Calculated properties

Task: estimate the DFT (r2SCAN) result for Lu<sub>2</sub>Cu(SO<sub>4</sub>)<sub>2</sub>(TeO<sub>3</sub>)<sub>2</sub> (No. 2).
Answer: ω<sub>max</sub> 1231 1/cm, highest long-wavelength LO phonon frequency ω<sub>LO</sub> 1228 1/cm, mean vibrational frequency 425 1/cm, equivalent Debye temperature for the first phonon frequency moment 815 K, widest gap in the phonon density of states 227 1/cm and vibrational zero-point energy 79.0 meV per atom

Q: What does r2SCAN+U give for Nd<sub>2</sub>ZnMnO<sub>6</sub> (neodymium zinc manganese oxide) (No. 12)?
A: The electron effective mass is 1.20 mₑ.